DFT results

Within BEEF-vdW, Ir3Ru (P4/mmm) is found to have a unit cell volume of 57.81 Å³, a number of atoms in the cell of 4 and a volume per atom of 14.45 Å³. Within PBEsol, Zr2MnIr2CuAl2 (Fmm2) is found to have a unit cell volume (64 atoms) of 954.1 Å³ and a volume per atom of 14.91 Å³. Within r2SCAN, PdAgAuIn (F-43m) is found to have a unit cell volume (Z = 4) of 279.2 Å³. Within PET-MAD-S 1.6 (machine-learned potential), Mo2ZrN3 (P63/mmc) is found to have a unit cell volume of 127.3 Å³ and a number of formula units Z of 2. KAgZnCl5 (C2/c) was studied in r2SCAN+rVV10, where its unit cell volume equals 826.6 Å³ and its number of formula units Z equals 4. InTaO3 (C2/m) was studied in r2SCAN, where its unit cell volume equals 680.0 Å³ and its number of atoms in the cell equals 40. Within r2SCAN, Y3Pd2In (P4/mmm) is found to have a unit cell volume (6 atoms) of 139.0 Å³. AlBAsSb (R3m) was studied in PET-OMAD-S (machine-learned potential), where its unit cell volume (hexagonal axes, 12 atoms) equals 245.6 Å³ and its volume per atom equals 20.47 Å³.